Computed values

Ba6Au3Sb2As in Immm, #71 was studied in LDA (remark: doubtful: it includes the strain energy of another functional's geometry), where its heat of formation equals -0.9 eV per atom.
CB electrons in Sr3Lu2O6 in I4/mmm, #139 was studied in HSE06+SOC, where its Seebeck coefficient at 900 K and a carrier concentration of 1e+18 cm⁻³ equals -542 uV/K, its Seebeck coefficient at 900 K and a carrier concentration of 1e+19 cm⁻³ equals -347 uV/K, its Seebeck coefficient at 900 K and a carrier concentration of 1e+20 cm⁻³ equals -178 uV/K and its Seebeck coefficient at 900 K and a carrier concentration of 1e+21 cm⁻³ equals -80 uV/K.
Within r²SCAN, Sr4GdBiO8 in P2/m, #10 is found to have a nearest-neighbour bond length d(Bi–O) of 2.04 Å, a nearest-neighbour bond length d(Gd–O) of 2.29 Å and a nearest-neighbour bond length d(Sr–O) of 2.43 Å.
LaZnGa3 in I4mm, #107 was studied in r²SCAN, where its 450 nm reflectance equals 61 %, its 550 nm reflectance equals 60 %, its 633 nm reflectance equals 62 % and its 650 nm reflectance equals 61 %.
Within r²SCAN, NaHoS2 in R-3m, #166 is found to have an electron DOS effective mass of 1.4 m₀, an electron effective density of states (Nc) at 300 K of 4.1e+19 cm⁻³, an energy separation between the two lowest conduction bands of 2.78 eV, a hole effective mass of 0.98 m₀, a hole DOS mass mdh of 1.9 m₀ and a Nv at 300 K of 6.8e+19 cm⁻³.
A (100) slab of LaMg4Co in Pmma, #51 (terminated by a half-occupied layer of LaMgCo, with Mg beneath) was studied in r²SCAN, where its work function φ equals 3.0 eV.
Within HSE06, CdCo2P2 in I4/mmm, #139 (-0.75% biaxial strain in the (100) plane) is found to have an electronic DOS in a window of about ±0.2 eV centered on the Fermi energy of 0.299 states/eV per atom, an energy relative to the unstrained structure of 1.348 meV/atom and a direction-averaged in-plane stress σip (positive for tension) of -2.211 GPa.
Ta2NbRh in P42/mmc, #131 was studied in r²SCAN, where its number of electrons in occupied 5d states per Ta atom equals 3.9, its mean energy of the filled tantalum 5d states measured from the Fermi level equals -2.40 eV, its number of electrons in occupied 4d states per Nb atom equals 4.2, its mean energy of the filled niobium 4d states measured from the Fermi level equals -2.39 eV, its number of electrons in occupied 4d states per Rh atom equals 8.1 and its mean energy of the filled rhodium 4d states measured from the Fermi level equals -3.36 eV.